Calculations on a (010) slab of Sn2H3CPO3Cl2 (P-1) (top layer H, then H, HC and SnPOCl) with r2SCAN+rVV10 yield a surface energy of 0.14 J/m².

Calculations on the (001) surface of SrIr2As2 (I4/mmm) (ending in half a plane of Sr over As) with r2SCAN meta-GGA yield a surface energy of 0.63 J/m².

Calculations on a (21-31) slab of ZrY3O6 (R-3) with r2SCAN+rVV10 (remark: may be polar) yield a surface energy of 1.29 J/m².

With r2SCAN meta-GGA, we obtain for a (10-1) slab of BiNa3O4 (P2/c) a surface energy of 0.61 J/m².

With SevenNet-0 (machine-learned potential), we obtain for a (100) slab of TiSrN2 (P4/nmm) (13.5 Å film) a surface energy of 0.95 J/m².

Calculations on a (201) slab of AlFe2B2 (Pbam) with r2SCAN meta-GGA yield a surface energy of 2.23 J/m².

With r2SCAN meta-GGA, we obtain for a (0001) slab of Nd6O7Se2 (P-3m1) a surface energy of 0.98 J/m².

With PET-MAD-S 1.6 (machine-learned potential), we obtain for a (100) slab of TaNa2RbSe4 (I-42m) (7.5 Å film) a surface energy of 0.20 J/m².

With r2SCAN+rVV10, we obtain for the (102) surface of LaCuTe2 (Pnma) a surface energy of 0.44 J/m².

With r2SCAN meta-GGA, we obtain for the (113) surface of NaCr3Se5 (Cmcm) a surface energy of 0.51 J/m².

Calculations on the (011) surface of CsAgTe3 (C2/c) with r2SCAN+rVV10 yield a surface energy of 0.29 J/m².

With r2SCAN meta-GGA, we obtain for a (110) slab of Al5Co4Ta (P4/mmm) (6.0 Å film) a surface energy of 2.45 J/m².

Calculations on a (211) slab of MgCa15Ge16N32 (I-4) with r2SCAN meta-GGA (remark: may be polar) yield a surface energy of 1.88 J/m².

Calculations on the (11-20) surface of ScSe (P63/mmc) (3.7 Å film) with DFT-LDA (remark: doubtful: it includes the strain energy of another functional's geometry) yield a surface energy of 0.81 J/m².

Calculations on a (001) slab of nickel fluoride (Pbcn) with r2SCAN+rVV10 yield a surface energy of 1.03 J/m².

With r2SCAN+rVV10, we obtain for a (101) slab of SnZnAsP (I2_12_12_1) a surface energy of 0.85 J/m².

Calculations on a (211) slab of IrV6Si (Pm-3) with r2SCAN meta-GGA yield a surface energy of 2.95 J/m².

With r2SCAN+rVV10, we obtain for a (010) slab of Er2TeS2 (Immm) a surface energy of 0.59 J/m².

Calculations on a (110) slab of Nb2TaAs (I-4) (14.5 Å film) with optB88-vdW (remark: doubtful: it includes the strain energy of another functional's geometry) yield a surface energy of 1.83 J/m².

With r2SCAN meta-GGA, we obtain for a (111) slab of monoclinic double perovskite MoCaSr2O6 a surface energy of 1.03 J/m².

With r2SCAN+rVV10, we obtain for a (201) slab of Rb2GeCl4 (P2_12_12) a surface energy of 0.23 J/m².

With DFT (PBEsol), we obtain for the (001) surface of RaIrGa4 (Pmma) a surface energy of 0.63 J/m².

Calculations on the (100) surface of Ga3Al2P5 (Imm2) (5.8 Å film) with MACE-MPA-0 (machine-learned potential) yield a surface energy of 0.77 J/m².

Calculations on a (01-11) slab of Al2SrGe2 (P-3m1) with r2SCAN+rVV10 yield a surface energy of 0.72 J/m².

With r2SCAN meta-GGA, we obtain for a (010) slab of Zn2OsMn4MoC (Pmmm) a surface energy of 2.03 J/m².

Calculations on the (321) surface of Cr2B (I4/mcm) (no spin) with r2SCAN meta-GGA yield a surface energy of 3.90 J/m².

Calculations on a (0001) slab of Nb3CrSe8 (P-3m1) with r2SCAN+rVV10 yield a surface energy of 0.19 J/m².

With HISS+SOC, we obtain for a (010) slab of dimolybdenum carbide (Pnnm) (5.2 Å film) (remark: doubtful: it includes the strain energy of another functional's geometry) a surface energy of 3.41 J/m².

Calculations on a (100) slab of 2-manganese tetraphosphide (P-1) (top layer P, then P and P) with r2SCAN meta-GGA yield a surface energy of 1.45 J/m².

Calculations on a (310) slab of Ti5C4N (I4/m) with r2SCAN meta-GGA yield a surface energy of 1.66 J/m².

Calculations on a (110) slab of SnAg2Te3 (Cc) with r2SCAN meta-GGA yield a surface energy of 0.24 J/m².

With r2SCAN+rVV10, we obtain for a (10-11) slab of Ba5Sb3 (P6_3/mcm) (top layer half a layer of Ba, then Sb, Ba, BaSb, Ba, Sb, 2 Ba and Sb) a surface energy of 0.61 J/m².